Calculated properties

- Pd₂AuBi₂ (Immm, No. 71): r²SCAN density of states at the Fermi level with spin-orbit coupling 0.41 per eV per atom